DFT results

With r2SCAN+D4, we obtain for orthorhombic BiCdO<sub>2</sub>I [Cmcm] (remark: without LO-TO splitting) a highest phonon wavenumber at q = 0 (without LO–TO splitting) of 552 1/cm.

Calculations on orthorhombic NaTh<sub>2</sub>As<sub>3</sub> [Immm] with r2SCAN+rVV10 yield an E<sub>f</sub> of -1.31 eV/atom.